Zr₆CuO (zirconium copper oxide) [P-1] was studied in r2SCAN, where its average Bader volume per Zr atom equals 20.2 Å³, its average Bader volume per Cu atom equals 22.0 Å³ and its average Bader volume per O atom equals 10.5 Å³.

amorphous Hf₀.₇Al₀.₂₅La₀.₀₅O₁.₈₅ was studied in r2SCAN+rVV10 (remark: a learned potential made the glass), where its volumetric mass density equals 8.045 g/cm³, its Young's modulus of elasticity equals 144.196 GPa, its average number of nearest neighbors per cation equals 5.957, its bond length (mean) equals 2.068 Å and its formation energy E_f equals -3.616 eV atom⁻¹.

Ba₂NiSeO₆ [P6₃mc] was studied in r2SCAN+U, where its largest atomic magnetic moment equals 1.66 μ_B, its Js equals 0.00 T and its E(lowest non-FM order) − E(FM) equals -8 meV per magnetic atom.

The (0001) surface of Er-Pd-Pt compound Er₆Pd₂Pt [P-62m] was studied in r2SCAN+rVV10, where its surface energy per unit area equals 1.26 J/m2.